| crystal | space group | theory | remark | result |
|---|---|---|---|---|
| Sc4RuPd2Zn | R-3m | HSEsol | - | cell volume (hexagonal axes, 24 atoms) 412.7 Å³ |
| Li2TaNbO6 | R3, no. 146 | RPBE | - | unit-cell volume (hexagonal axes) 337.1 Å³; number of atoms in the cell 30 |
| GeBiSbTe4 | P2/m, no. 10 | PET-OMat-S (machine-learned potential) | - | volume of the conventional unit cell 435.6 Å³; number of formula units Z 2; volume per atom 31.11 Å³ |
| Rb2AgLuF6 | Fm-3m | DFT-PBEsol | - | volume of the conventional unit cell 732.0 Å³; number of formula units Z 4 |
| ScHfTi2Sb2 | I4mm, no. 107 | r2SCAN+SOC | - | unit cell volume (12 atoms) 245.3 Å³ |
| MnFe2Ga | Fm-3m, no. 225 | SevenNet-l3i5 (machine-learned potential) | not the ground state | unit cell volume (Z = 4) 186.9 Å³ |
| Na2V6O15 | Cm, no. 8 | PBE+U | - | volume of the conventional unit cell (Z = 2) 606.3 Å³ |
| TiNbSbO6 | P21/c | DFT (r2SCAN) | - | unit cell volume 465.1 Å³; number of atoms in the cell 36 |
| SnHfO3 | R3m, no. 160 | rSCAN | - | unit-cell volume (hexagonal axes, Z = 3) 215.0 Å³ |
| Zn2GeAs3 | Cc | DFT (r2SCAN) | - | volume of the conventional unit cell (24 atoms) 535.9 Å³ |
| Pb2YbF6 | P-62m, no. 189 | DFT (r2SCAN) | - | unit cell volume (Z = 1) 129.7 Å³ |
| SrCrF6 | Fm-3m, no. 225 | PET-OMat-S (machine-learned potential) | - | unit cell volume (Z = 4) 631.7 Å³ |
| HfRhAgSn | F-43m, no. 216 | DFT (r2SCAN) | - | cell volume V 285.7 Å³; number of formula units Z 4 |
| Sc2PBi | R-3m, no. 166 | PET-OMAD-S (machine-learned potential) | - | conventional cell volume (hexagonal axes) 260.7 Å³; number of formula units Z 3 |
| Ba2Ru3O10 | C2/m, no. 12 | DFT (r2SCAN) | - | unit cell volume 778.8 Å³; number of formula units Z 4; volume per atom 12.98 Å³ |
| Mg2Ga2Se5 | P-3m1, no. 164 | DFT (LDA) | - | unit cell volume 205.0 Å³; number of formula units Z 1 |
| BaCaSe2 | P63/mmc | HISS | - | unit-cell volume (8 atoms) 246.1 Å³; volume per atom 30.77 Å³ |
| TiSn2S6 | C2/m, no. 12 | PET-OMAD-S+D3(BJ) (machine-learned potential) | - | unit cell volume 356.5 Å³; number of formula units Z 2 |
| FeRhNi2 | I4/mmm, no. 139 | DFT (r2SCAN) | - | unit cell volume (Z = 2) 94.97 Å³ |
| orthorhombic tridymite (silica) | C222_1, no. 20 | DFT (LDA) | - | volume of the conventional unit cell 316.8 Å³; number of atoms in the cell 24; volume per atom 13.20 Å³ |
| ordered Ga0.25Al0.75Sb | P-4m2, no. 115 | PET-OMAD-S (machine-learned potential) | - | unit-cell volume (8 atoms) 231.9 Å³ |
| ordered MgTe0.25Se0.75 | R-3m, no. 166 | r2SCAN+rVV10 | - | unit cell volume (hexagonal axes) 520.3 Å³; number of atoms in the cell 24 |
| Hf3Ta3Sn2 | R32, no. 155 | PET-OMat-S (machine-learned potential) | - | volume of the unit cell (hexagonal axes, Z = 3) 486.6 Å³ |
| In3GaSe2S2 | R3m | optB88-vdW | - | conventional cell volume (hexagonal axes) 663.2 Å³; number of atoms in the cell 24; volume per atom 27.63 Å³ |